Compound	Space group	Case	Functional	Remark	Result
CaF2	Fm-3m	vacancy of Ca next to a vacancy of Ca	PBE0	the host may rearrange around v_Ca–v_Ca(-2)	pair binding energy (isolated defects minus complex) for (Vac_Ca–Vac_Ca)⁻² formed from Vac_Ca⁻¹ + Vac_Ca⁻¹ 1.28 eV
4H-SiC	P63mc	S on C's site next to interstitial C	r²SCAN	S_C–C_i(+2) is lower with its parts further apart	pair binding energy (isolated defects minus complex) for (S_C–C_i)⁺² formed from S_C⁺² + C_i⁰ -0.86 eV
orthorhombic hafnium(IV) oxide	Pca2_1	pair made of a substitutional titanium impurity at the hafnium site and a substitutional silicon impurity at the hafnium site	HSE06	Si_Hf–Ti_Hf(-4) may not be converged	pair binding energy (isolated defects minus complex) for (Si_Hf–Ti_Hf)⁻⁴ formed from Si_Hf⁻² + Ti_Hf⁻² -0.34 eV
monoclinic gallium sesquioxide	-	pair made of a substitutional zinc impurity at the gallium site and a substitutional nitrogen impurity at the oxygen site	HSE06	N_O–Zn_Ga(+1) is lower with its parts further apart; N_O–Zn_Ga(+1) has rearranged away from the named sites; the host may rearrange around N_O–Zn_Ga(+1)	pair binding energy (isolated defects minus complex) for (N_O–Zn_Ga)⁺¹ formed from N_O⁺² + Zn_Ga⁻¹ 1.03 eV